{"compound": "hexagonal LaAuPb intermetallic", "space_group": "P63mc", "method": "PBEsol", "bulk modulus K [GPa]": 71}
{"compound": "orthorhombic Y3RhPt2ZnSn2", "space_group": "Amm2", "method": "r²SCAN", "Bader volume averaged over Y sites [Å3]": 15.0, "Bader volume averaged over Rh sites [Å3]": 22.0, "Bader volume averaged over Pt sites [Å3]": 28.1, "Bader volume averaged over Zn sites [Å3]": 17.3, "Bader volume averaged over Sn sites [Å3]": 23.0}